Ca4La (R-3m), neutral Ca vacancy (next to 12 Ca), 35-atom cell; DFT (r2SCAN); mean outward shift of the defect site's first shell of neighbours -0.015 Å; largest shift of a host atom 0.164 Å
G-phase Al16Co7Ti6, neutral Co-on-Ti antisite, 29-atom cell; DFT (r2SCAN); mean outward shift of the defect site's first shell of neighbours -0.048 Å; largest shift of a host atom 0.507 Å